Q: What does HSE06 with spin–orbit coupling give for electrons in Ba2InGaO5 (Imma)?
A: The S at carrier concentration 1e+18 cm⁻³ and T = 600 K is -424 uV/K, the S at carrier concentration 1e+19 cm⁻³ and T = 600 K is -232 uV/K and the S at carrier concentration 1e+20 cm⁻³ and T = 600 K is -80 uV/K.

Task: estimate the r²SCAN with spin–orbit coupling result for PdSi64 (R-3m).
Answer: spin splitting of the valence band 0.00 meV, valence-band spin-splitting strength αv 0.00 eV Å, SOC-induced conduction-band spin splitting 0.00 meV and SOC-induced spin-splitting parameter α (conduction band) 0.00 eV Å

Q: What does r²SCAN+rVV10 give for indium tungsten silicon oxide glass (W/(In+W+Si) = 0.13, Si/(In+W+Si) = 0.08) (remark: a learned potential made the glass)?
A: The ρ is 6.55 g cm⁻³.

Q: What does r2SCAN give for CaYAlO4 (calcium yttrium aluminate) (I4mm)?
A: The highest polar longitudinal optical phonon frequency is 867 cm-1.

Task: estimate the AM05 result for Pd2Bi (Cmc21) (remark: doubtful: it includes the strain energy of another functional's geometry).
Answer: heat of formation -0.17 eV per atom

Q: What does r2SCAN give for NaHg2O2I (P6222)?
A: The static dielectric constant κ is 9.6.

Q: What does HSE12s+SOC give for BaAlAu2Zn (I-4m2)?
A: The calculated bandgap energy is 0.00 eV.

Q: What does the study of a defect in HSE06 (with r²SCAN+rVV10's lattice and size correction) give for an interstitial H atom (H_i) in Y2O2Te (yttrium oxytelluride) (I4/mmm)?
A: The donor level below the CBM (HSE06) is 1.16 eV, the HSE06 defect acceptor level above the VBM is 0.49 eV, the deepest defect level from the nearest band edge (HSE06) is 0.49 eV and the HSE06 ΔE_form(H_i, q = +1) at the top of the valence band with the chemical potential taken from H2 gas is 1.30 eV.

Task: estimate the r2SCAN result for YbPt3Ga2 (P6/mmm).
Answer: gallium electric field gradient (Vzz) -7.80 ×10²¹ V/m², EFG asymmetry parameter η at the Ga site 0.00, magnitude of CQ(Ga) 32.3 MHz and maximum gallium nuclear quadrupole resonance (NQR) frequency 16.1 MHz

Task: estimate the HSE06+BSE result for Li2ZnBr2I2 (P1) (+2% strain along the [010] axis, no transverse cell relaxation).
Answer: binding energy E_bind of the lowest momentum-direct exciton 0.697 eV, photon energy of the first optically allowed exciton resonance 3.845 eV and refractive index at 589 nm including excitonic effects 2.042

Task: estimate the LDA result for VCoSi (F-43m) (remark: without LO-TO splitting).
Answer: highest Γ-point phonon frequency 380 cm-1

Q: What does r²SCAN+rVV10 give for Ta substituting for In (Ta_In) in Bi2Te3-type indium sesquitelluride (R-3m) (25% Ta doping)?
A: The DOS near EF (about ±0.4 eV) is 0.477 states/eV per atom.

Task: estimate the r²SCAN+rVV10 with HSE06 band edges result for the BaTiF6(11-20)/ZnTe(110) heterointerface.
Answer: VBO (BaTiF6 − ZnTe) -5.38 eV and CBO (BaTiF6 − ZnTe) -0.78 eV

Q: What does HSE06 give for RbSn2Br5 (I4/mcm)?
A: The heat of formation is -1.11 eV per atom.

Q: What does r2SCAN give for AuGaHfO3 (P-1)?
A: The mass density is 10.32 g cm⁻³, the energy relative to competing phases is 119 meV/atom, the cohesive energy per atom is 5.91 eV per atom and the DOS at the Fermi level is 0.04 per eV per atom.

Q: What does r2SCAN give for Sc3Ga2 (P4/mbm)?
A: The free-carrier plasma energy without interband screening is 2.34 eV, the minimum principal-axis bare plasma energy ħω_p,min is 1.87 eV, the lowest plasmon frequency is 14.09 eV, the −Re(ε)/Im(ε) at a wavelength of 633 nm is 0.53, the solar absorptance of an opaque sample is 44 % and the visible light transmittance of a 10 nm film is 43 %.